Simulation summary

We ran DFT-r2SCAN on Ir2BaP2 [I4/mmm] and found that its mass density is 9.70 g/cm³, its E_compound − E_competing phases is 28 meV per atom, its cohesive energy (E_coh) is 5.59 eV/atom and its total DOS at the Fermi energy is 0.49 per eV per atom.

When MnRhZr2Te2 [P-4m2] is calculated with DD-RSH-CAM with spin-orbit coupling, the calculated VBM–CBM gap is 0.8 eV.